Computed values

r2SCAN+U gives SrNiOsO6 in P312 a net magnetic moment of 2.00 μB/formula unit.
r2SCAN+rVV10 predicts that rhombohedral LiRuF₆ in #148 has a net magnetic moment of 0.00 μB/formula unit.